DFT results

FePdOTe (P4/nmm), evaluated at temperature T = 300 K | DFT-r2SCAN | median mean free path of heat-carrying phonons 5.9 nm | median speed of heat-carrying phonons 2.5 km s⁻¹ | median relaxation time τ of the heat carriers 2.3 ps
TiP2O6F2 (P-3), evaluated at temperature T = 300 K | r2SCAN+rVV10 | median mean free path of heat-carrying phonons 18 nm | median speed of heat-carrying phonons 3.4 km s⁻¹ | median relaxation time τ of the heat carriers 4.8 ps
SiTe (silicon monotelluride) (Cmc21), evaluated at temperature T = 300 K | r2SCAN+rVV10 | median mean free path of heat-carrying phonons 26 nm | median speed of heat-carrying phonons 2.1 km s⁻¹ | median relaxation time τ of the heat carriers 15 ps
Li2FeSiO4 (Pmn21), at 300 K | r2SCAN+U | median mean free path of heat-carrying phonons 60 nm | median speed of heat-carrying phonons 3.5 km s⁻¹ | median relaxation time τ of the heat carriers 14 ps
AgCuF4 (P21/c), at 300 K | DFT-r2SCAN | median mean free path of heat-carrying phonons 7.5 nm | median speed of heat-carrying phonons 2.1 km s⁻¹ | median relaxation time τ of the heat carriers 3.3 ps
ZnBeS2 (P3m1), evaluated at temperature T = 600 K | DFT-r2SCAN | median mean free path of heat-carrying phonons 57 nm | median speed of heat-carrying phonons 3.4 km s⁻¹ | median relaxation time τ of the heat carriers 16 ps
Ru-1212 (Ru-1212) (P4/mbm), evaluated at temperature T = 300 K | DFT-r2SCAN | median mean free path of heat-carrying phonons 6.9 nm | median speed of heat-carrying phonons 2.9 km s⁻¹ | median relaxation time τ of the heat carriers 2.7 ps
Al3O4F (Cc), evaluated at temperature T = 600 K | DFT-r2SCAN | median mean free path of heat-carrying phonons 11 nm | median speed of heat-carrying phonons 5.2 km s⁻¹ | median relaxation time τ of the heat carriers 1.9 ps
Al11O15N (P1), evaluated at temperature T = 300 K | DFT-r2SCAN | median mean free path of heat-carrying phonons 140 nm | median speed of heat-carrying phonons 6.3 km s⁻¹ | median relaxation time τ of the heat carriers 17 ps
NaHoNiWO6 (P21), evaluated at temperature T = 600 K | r2SCAN+U | median mean free path of heat-carrying phonons 24 nm | median speed of heat-carrying phonons 2.8 km s⁻¹ | median relaxation time τ of the heat carriers 7.5 ps
AgZn2GaSe4 (I-42m), evaluated at temperature T = 300 K | DFT-r2SCAN | median mean free path of heat-carrying phonons 69 nm | median speed of heat-carrying phonons 2.0 km s⁻¹ | median relaxation time τ of the heat carriers 36 ps
TiV2Se4 (C2/m), at 300 K | DFT-r2SCAN | median mean free path of heat-carrying phonons 33 nm | median speed of heat-carrying phonons 2.5 km s⁻¹ | median relaxation time τ of the heat carriers 12 ps
trigonal tellurium, evaluated at temperature T = 300 K | r2SCAN+rVV10 | median mean free path of heat-carrying phonons 23 nm | median speed of heat-carrying phonons 1.6 km s⁻¹ | median relaxation time τ of the heat carriers 13 ps
Ba2NbWN5 (Cmc21), at 300 K | DFT-r2SCAN | median mean free path of heat-carrying phonons 20 nm | median speed of heat-carrying phonons 2.1 km s⁻¹ | median relaxation time τ of the heat carriers 8.5 ps
WO2F2 (tungsten difluoride dioxide) (Cmcm), evaluated at temperature T = 300 K | r2SCAN+rVV10 | median mean free path of heat-carrying phonons 8.4 nm | median speed of heat-carrying phonons 2.8 km s⁻¹ | median relaxation time τ of the heat carriers 2.5 ps
Ba4In2Te2S5 (P4/mbm), evaluated at temperature T = 300 K | r2SCAN+rVV10 | median mean free path of heat-carrying phonons 30 nm | median speed of heat-carrying phonons 1.9 km s⁻¹ | median relaxation time τ of the heat carriers 14 ps
LiBeAs (P4/nmm), evaluated at temperature T = 300 K | DFT-r2SCAN | median mean free path of heat-carrying phonons 18 nm | median speed of heat-carrying phonons 3.2 km s⁻¹ | median relaxation time τ of the heat carriers 5.9 ps
schafarzikite-type NiSb2O4, evaluated at temperature T = 600 K | r2SCAN+U | median mean free path of heat-carrying phonons 5.3 nm | median speed of heat-carrying phonons 1.9 km s⁻¹ | median relaxation time τ of the heat carriers 3.1 ps
BiMgO(PO4) (P21/c), evaluated at temperature T = 300 K | DFT-r2SCAN | median mean free path of heat-carrying phonons 43 nm | median speed of heat-carrying phonons 2.7 km s⁻¹ | median relaxation time τ of the heat carriers 14 ps
ScP5 (P21/m), evaluated at temperature T = 600 K | DFT-r2SCAN | median mean free path of heat-carrying phonons 18 nm | median speed of heat-carrying phonons 3.6 km s⁻¹ | median relaxation time τ of the heat carriers 5.0 ps
K2Zr(BO3)2 (R-3m), at 300 K | DFT-r2SCAN | median mean free path of heat-carrying phonons 11 nm | median speed of heat-carrying phonons 3.1 km s⁻¹ | median relaxation time τ of the heat carriers 3.7 ps
LaAl(PO4)2 (P-3), at 600 K | DFT-r2SCAN | median mean free path of heat-carrying phonons 0.95 nm | median speed of heat-carrying phonons 2.7 km s⁻¹ | median relaxation time τ of the heat carriers 0.36 ps
half-Heusler CePtBi, evaluated at temperature T = 600 K | r2SCAN+rVV10 | median mean free path of heat-carrying phonons 13 nm | median speed of heat-carrying phonons 1.7 km s⁻¹ | median relaxation time τ of the heat carriers 5.5 ps
CsAs3O8 (C2/c), evaluated at temperature T = 600 K | DFT-r2SCAN | median mean free path of heat-carrying phonons 2.6 nm | median speed of heat-carrying phonons 2.0 km s⁻¹ | median relaxation time τ of the heat carriers 1.3 ps